| compound | space group | case | method | result |
|---|---|---|---|---|
| AlP2 | P6/mmm | - | AM05 | N(E) within ~0.2 eV of EF 0.396 states/eV per atom; mean carrier speed at the Fermi energy 12.83 10⁵ m/s; Drude plasma energy ħω_p averaged over directions 11.71 eV; ħω_p,ab 12.54 eV; ħω_p,c 9.849 eV; (ρλ)_avg over directions 4.996 10⁻¹⁶ Ω m² |
| CuCrCl4 | P4/mbm | - | r2SCAN+U | formation enthalpy -0.85 eV atom⁻¹ |
| PbSe (lead(II) selenide) | Cmcm, no. 63 | isolated sheet, 1 layer thick | rev-vdW-DF2 | cleavage energy Ecl 0.44 J m⁻² |
| B2 LaMg | Pm-3m, no. 221 | - | r²SCAN | ρ 4.30 g/cm^3; formation energy ΔEcp relative to the most competing phases -8 meV atom⁻¹; cohesive energy Ec 2.95 eV atom⁻¹ |
| Ac1 Si3 | P6_3/mmc, no. 194 | - | r²SCAN | r2SCAN plasma frequency 6.01 eV; line resistivity at 8 nm linewidth and 300 K (square cross-section, r2SCAN) 14.5 μΩ cm; ρph(77 K) from Ziman's formula with r2SCAN 3.42 μΩ cm; temperature coefficient of the phonon-limited resistivity at 300 K in r2SCAN 0.372 % per K; Drude relaxation time at 300 K (r2SCAN) 5.7 fs; ρ_max/ρ_min over crystal directions in r2SCAN 4.42 |
| Ta2BSe2 | R-3m | - | r2SCAN+rVV10 | formation enthalpy -0.91 eV atom⁻¹ |
| MnCuSn | P4/nmm | - | r²SCAN | largest atom-resolved magnetic moment 4.04 μ_B; net magnetization 0.91 T; Fermi-level spin polarization magnitude 13 %; magnetic energy difference ΔE = E_other − EFM (lowest-energy other order) 39.5 meV per magnetic atom |
| KAuTe | Cmcm | - | r2SCAN+rVV10 | ε(0) 8.2 |